Rb₂AgCuCl₆ [I4/mmm, No. 139] by HSE → theoretical Eg 0.00 eV
Cs2CeS2Br2 [I4/mmm] by HSE → theoretical Eg 1.33 eV